First-principles data

- Rb$_{3}$BiSb$_{2}$O$_{6}$ in P$\bar{3}$m1: r2SCAN shifted to the HSE06 gap n$_{o}$(589 nm) 2.26, refractive index n in the crystallographic c direction at λ = 589 nm 2.08
- Ti2Rh2BiSb in Pm: r2SCAN shifted to the HSE06 gap refractive index along the b axis at 589 nm 5.80, n(589 nm) nearly ⊥ bc 5.82, refractive index at 5° from [001] at a wavelength of 589 nm 5.84
- KMgBe$_{2}$F$_{8}$ in P$\bar{1}$: r2SCAN shifted to the HSE06 gap refractive index for 589 nm light polarised at an angle of 59° to the a-axis 1.37, refractive index at 40° from [001] at a wavelength of 589 nm 1.38, refractive index n at 38° from [010] (λ = 589 nm) 1.75
- KAsBrF$_{3}$ in P$\bar{1}$: r2SCAN shifted to the HSE06 gap refractive index for 589 nm light polarised at an angle of 50° to the a-axis 1.62, refractive index at 27° from [001] at a wavelength of 589 nm 1.80, refractive index n at 28° from [010] (λ = 589 nm) 1.83
- B8 BaO: r2SCAN shifted to the HSE06 gap n$_{o}$(589 nm) 2.04, refractive index n in the crystallographic c direction at λ = 589 nm 2.05; vs experimental value: BaO (Fm-3m): refractive index 1.98 (at 589.3 nm, 293 K), refractive index 1.98 (at 589 nm, made by fusion)
- Ba$_{8}$H$_{2}$As$_{4}$O in I4/mmm: r2SCAN+rVV10 shifted to the HSE06 gap n$_{o}$(589 nm) 3.18, refractive index n in the crystallographic c direction at λ = 589 nm 3.38
- monoclinic URb₃I₂Cl₆ in C2/m: r2SCAN+U shifted to the HSE06 gap refractive index for 589 nm light polarised at an angle of 10° to the a-axis 1.81, 589 nm index of refraction with vibration direction nearly normal to (001) 1.93, refractive index along the b axis at 589 nm 1.88
- SrSnSiO5 in C2/c: r2SCAN shifted to the HSE06 gap refractive index for 589 nm light polarised at an angle of 10° to the a-axis 1.75, refractive index at 13° from [001] at a wavelength of 589 nm 1.76, refractive index along the b axis at 589 nm 1.79
- RbNa3Ag2Sb2 in Pm: r2SCAN+rVV10 shifted to the HSE06 gap refractive index along the b axis at 589 nm 3.67, refractive index for 589 nm light polarised at an angle of 34° to the a-axis 3.30, refractive index at 45° from [001] at a wavelength of 589 nm 4.98
- K$_{2}$ReI$_{2}$Br$_{4}$ in C2/m: r2SCAN+rVV10 shifted to the HSE06 gap refractive index at 12° from [001] at a wavelength of 589 nm 2.15, refractive index along the b axis at 589 nm 2.15, refractive index for 589 nm light polarised at an angle of 46° to the a-axis 2.35
- Cs$_{2}$K$_{2}$PuO$_{6}$ in C2/m: r2SCAN shifted to the HSE06 gap refractive index for 589 nm light polarised at an angle of 7° to the a-axis 1.88, 589 nm index of refraction with vibration direction nearly normal to (001) 1.91, refractive index along the b axis at 589 nm 1.91
- KCe$_{2}$Ag$_{3}$S$_{6}$ in C2/m: r2SCAN+rVV10 shifted to the HSE06 gap refractive index for 589 nm light polarised at an angle of 37° to the a-axis 2.41, refractive index along the b axis at 589 nm 2.90, refractive index at 42° from [001] at a wavelength of 589 nm 3.36